Calculated properties

Q: What does r2SCAN give for Cs3Pt2O4 [Cmcm]?
A: The d_NN(Pt–O) is 2.00 Å and the d_NN(Cs–O) is 2.93 Å.

Task: estimate the r2SCAN result for BaTl4 [C2/m].
Answer: elastic modulus c44 14.9 GPa, elastic modulus c55 11.5 GPa, elastic modulus c66 9.9 GPa, elastic modulus c15 1.2 GPa, elastic modulus c25 1.6 GPa and elastic modulus c35 -3.9 GPa